[r2SCAN meta-GGA] palladium copper antimonide Pd4Cu5Sb (space group P-1): palladium 4d density of states at the Fermi energy per eV per palladium atom = 0.21, copper 3d density of states at the Fermi energy per eV per copper atom = 0.11, antimony 5s density of states at the Fermi energy per eV per antimony atom = 0.078, antimony 5p density of states at the Fermi energy per eV per antimony atom = 0.43
[HSE06 hybrid DFT] amorphous SiO2, Ce on Si's site, mean over sites (remark: this method missed its lab check; a learned potential made the glass; HSE06 spreads holes too much in silica; often inside a band): Et − EV, vertical transition 0 → +1 = -0.39 eV, 0 → +1 charge transition level below the conduction band bottom, atoms fixed in the relaxed structure of charge state 0 = 7.88 eV
[r²SCAN+rVV10] Ac4SiS3 (space group I4/mmm): reflectivity for light of wavelength 450 nm = 19 %, reflectivity for light of wavelength 550 nm = 25 %, reflectivity for light of wavelength 633 nm = 30 %, reflectivity for light of wavelength 650 nm = 31 %
[HSE06+SOC] BiSb3S6 (space group P2_1/m): intrinsic conductivity per unit relaxation time (σ/τ) along the best-conducting principal axis at T = 600 K = 7.7e-05 ×10¹⁸ per Ω m s, intrinsic conductivity per unit relaxation time (σ/τ) along the best-conducting principal axis at T = 900 K = 0.0068 ×10¹⁸ per Ω m s, second-largest eigenvalue of the σ/τ tensor at zero doping and 600 K = 3.9e-05 ×10¹⁸ per Ω m s, second-largest eigenvalue of the σ/τ tensor at zero doping and 900 K = 0.0028 ×10¹⁸ per Ω m s, undoped electrical conductivity normalised by relaxation time τ (third principal axis, 600 K) = 1.4e-05 ×10¹⁸ per Ω m s, undoped electrical conductivity normalised by relaxation time τ (third principal axis, 900 K) = 0.0012 ×10¹⁸ per Ω m s
[r2SCAN meta-GGA] Ag-Au-Zn compound AgAu6Zn2 (space group P-62m): unscreened Drude plasma frequency ħω_p = 6.92 eV, lowest bare plasma energy over all polarisations = 6.79 eV, −ε1/ε2 at 633 nm = 1.5, solar absorptance at zero transmittance = 21 %, daylight transmission at 10 nm thickness = 38 %, spectral extent of optical hyperbolicity = 0.00 eV
[HSE12s+SOC] perovskite LuGaO3(100) slab, 11.0 Å thick layer: calculated smallest valence-to-conduction band gap at the same k-point = 4.459 eV
[PET-OMAD-S+D3(BJ) (machine-learned potential)] barium magnesium arsenide Ba3Mg2As4 (space group C2/m): wavenumber of the lowest-lying optical phonon at the Brillouin zone centre (negative if imaginary) = 70.19 cm^-1
[r2SCAN meta-GGA] zirconium titanium aluminum boride ZrTi2AlB (space group P4/mmm): volume per atom = 17 A^3/atom